formula; symmetry; functional; result
AgHfRbTe3; #11; PET-OMat-S (machine-learned potential); conventional cell volume (Z = 2) 403.6 Å³
AgCu2H4Rb; #216; PET-OMat-S (machine-learned potential); conventional cell volume (Z = 4) 421.6 Å³
Cu2Ru3TaTi4; #160; PET-OMAD-S (machine-learned potential); "conventional cell volume (hexagonal axes) 431.3 Å³; number of formula units Z 3; volume per atom 14.38 Å³"
NO2SrTa; #26; PBEsol; conventional cell volume (Z = 2) 131.2 Å³
Cu2InPd4Sn; #65; SevenNet-0 (machine-learned potential); "conventional cell volume (16 atoms) 251.0 Å³; volume per atom 15.69 Å³"
C2Ge2TiW3; #156; rMS-RPBEl; "conventional cell volume (8 atoms) 106.0 Å³; volume per atom 13.24 Å³"
Na2HfO3; C2/c; SevenNet-l3i5 (machine-learned potential); "conventional cell volume 364.8 Å³; number of atoms in the cell 24; volume per atom 15.20 Å³"
AlGaN3Sc; #107; PET-OMat-S (machine-learned potential); "conventional cell volume 120.5 Å³; number of formula units Z 2"
Os3Ta; #221; r2SCAN+rVV10; "conventional cell volume 59.51 Å³; number of atoms in the cell 4"
AuSb4; #15; LDA; conventional cell volume (20 atoms) 526.4 Å³
Cs2F6Si; #225; vdW-DF2; conventional cell volume (36 atoms) 717.5 Å³
ordered Hf0.5Ti0.5O2; #31; PET-MAD-S 1.6+D3(BJ) (machine-learned potential); "conventional cell volume 223.3 Å³; number of atoms in the cell 12"
Ge4Ni2VZr; #99; r2SCAN; "conventional cell volume 119.5 Å³; number of atoms in the cell 8; volume per atom 14.94 Å³"
C7Ti8; #2; r2SCAN; "conventional cell volume 162.8 Å³; number of formula units Z 1"
As; Pm-3m; LDA; "conventional cell volume (1 atom) 19.13 Å³; volume per atom 19.13 Å³"
Co10NiRh5; #6; PET-OMat-S (machine-learned potential); "conventional cell volume 191.9 Å³; number of atoms in the cell 16; volume per atom 11.99 Å³"
Al2HfN5Ti2; #166; HSE06; "conventional cell volume (hexagonal axes) 282.4 Å³; number of atoms in the cell 30; volume per atom 9.412 Å³"
C5Ti8; #166; r2SCAN; "conventional cell volume (hexagonal axes) 483.3 Å³; number of atoms in the cell 39"
Pb3Pd2Zr; #42; r2SCAN; "conventional cell volume (Z = 4) 537.8 Å³; volume per atom 22.41 Å³"
CaHf3N; #166; SevenNet-0 (machine-learned potential); conventional cell volume (hexagonal axes, Z = 3) 291.5 Å³
Ti3Pt; P63/mmc; PET-OMat-S (machine-learned potential); "conventional cell volume 130.9 Å³; number of atoms in the cell 8"
CdS2SeTeZn3; #38; Stillinger-Weber (force field); "conventional cell volume 384.2 Å³; number of formula units Z 2; volume per atom 24.01 Å³"
AsFeNiO5; #2; r2SCAN+U; "conventional cell volume 349.4 Å³; number of formula units Z 4; volume per atom 10.92 Å³"
H4N2Sr; #141; r2SCAN; conventional cell volume (28 atoms) 328.8 Å³